Calculations on glaserite-type K3YV2O8 with r2SCAN yield a unit-cell volume of 228.2 Å³ and a number of atoms in the cell of 14.
With HSE06, we obtain for hexagonal ScNb2B6 (space group P6/mmm) a cell volume (Z = 1) of 83.14 Å³.
Calculations on TiGeO4 (space group C2/m) with r2SCAN yield a unit cell volume (Z = 4) of 261.3 Å³.
With r2SCAN, we obtain for rhombohedral SrCa3Zr16C12N8 (space group R-3m) a cell volume V (hexagonal axes, 120 atoms) of 1596 Å³.
Calculations on IrIn (space group Pm-3m) with PET-OMat-S (machine-learned potential) yield a volume of the conventional unit cell of 34.49 Å³ and a number of atoms in the cell of 2.
With r2SCAN, we obtain for tetragonal NaTi4W18Bi4 (space group P4/mmm) a unit-cell volume (27 atoms) of 510.8 Å³ and a volume per atom of 18.92 Å³.
With r2SCAN, we obtain for filled skutterudite LaCo4P12 a unit cell volume of 475.0 Å³ and a number of formula units Z of 2.
With r2SCAN, we obtain for rhombohedral GaSiPN4 (space group R-3) a unit-cell volume (hexagonal axes) of 1358 Å³, a number of atoms in the cell of 126 and a volume per atom of 10.78 Å³.
With SOGGA, we obtain for trigonal HgCd5S2Te4 (space group P3m1) a volume of the conventional unit cell of 367.7 Å³ and a number of formula units Z of 1.
With r2SCAN, we obtain for triclinic BiW2Se3SBr2Cl (space group P1) a unit cell volume of 1062 Å³ and a number of atoms in the cell of 40.
Calculations on wurtzite SiGe with Tersoff (force field) yield a unit cell volume of 85.09 Å³ and a number of atoms in the cell of 4.
Calculations on trigonal Li2MnO3 (space group P31m) with r2SCAN+U yield a unit cell volume (Z = 2) of 106.8 Å³.
Calculations on orthorhombic HgAsNI2 (space group Amm2) with rev-vdW-DF2 yield a volume of the conventional unit cell of 319.9 Å³ and a number of formula units Z of 2.
Calculations on cubic iron orthoniobate (space group F-43m) with PBE yield a conventional cell volume of 628.8 Å³ and a number of formula units Z of 4.
Calculations on hexagonal hafnium diselenide (space group P63/mmc) with PBE+D3(BJ) yield a unit cell volume (6 atoms) of 145.6 Å³.
Calculations on Mn2Al (space group I4/mmm) with r2SCAN yield a conventional cell volume of 81.06 Å³ and a number of formula units Z of 2.
Calculations on orthorhombic AgMnF3 (space group Pnma) with r2SCAN yield a volume of the conventional unit cell of 268.2 Å³ and a number of atoms in the cell of 20.
Calculations on cubic NaLiAuIn (space group F-43m) with r2SCAN yield a cell volume V (16 atoms) of 307.7 Å³.
With r2SCAN, we obtain for MgGa2PbN4 (space group I-42m) a conventional cell volume of 209.4 Å³ and a number of formula units Z of 2.
Calculations on rhombohedral Al5BiP4 (space group R-3m) with r2SCAN+rVV10 yield a unit cell volume (hexagonal axes, 60 atoms) of 1357 Å³ and a volume per atom of 22.62 Å³.
With LDA, we obtain for orthorhombic MgGeAsP (space group I212121) a unit-cell volume of 362.8 Å³, a number of formula units Z of 4 and a volume per atom of 22.68 Å³.
With r2SCAN, we obtain for trigonal In2AlNAs2 (space group P3m1) a volume of the conventional unit cell of 132.0 Å³ and a number of formula units Z of 1.
With HSE06, we obtain for monoclinic In3GaP3As (space group Pm) a conventional cell volume of 199.5 Å³ and a number of formula units Z of 1.
With SevenNet-l3i5+D3(BJ) (machine-learned potential), we obtain for KSmF4 (space group Pnma) a cell volume V (Z = 4) of 355.4 Å³ and a volume per atom of 14.81 Å³.
With r2SCAN, we obtain for orthorhombic Y3Ru2Ge3 (space group Cmcm) a unit-cell volume (32 atoms) of 642.6 Å³ and a volume per atom of 20.08 Å³.
Calculations on tetragonal Cu2SeTe (space group I-42d) with PET-MAD-S 1.6 (machine-learned potential) yield a unit cell volume of 358.4 Å³ and a number of atoms in the cell of 16.
Calculations on orthorhombic Mg3P2O8 (space group Cmce) with PET-MAD-S 1.6 (machine-learned potential) yield a volume of the conventional unit cell (Z = 4) of 512.0 Å³ and a volume per atom of 9.846 Å³.
Calculations on A15 Cr3Ru with r2SCAN yield a cell volume V of 96.40 Å³ and a number of formula units Z of 2.
Calculations on alpha-gallium trifluoride with BLYP yield a unit-cell volume (hexagonal axes, Z = 6) of 311.5 Å³.
Calculations on trigonal CaMgCu2P2 (space group P-3m1) with r2SCAN yield a unit cell volume (Z = 1) of 100.1 Å³ and a volume per atom of 16.68 Å³.
With r2SCAN+rVV10, we obtain for monoclinic C6H14Cl4CoP2 (space group P21/c) a cell volume (Z = 4) of 1217 Å³ and a volume per atom of 11.27 Å³.
With SevenNet-0 (machine-learned potential), we obtain for rhombohedral lithium bismuthate (space group R-3c) a volume of the conventional unit cell (hexagonal axes) of 380.5 Å³ and a number of atoms in the cell of 30.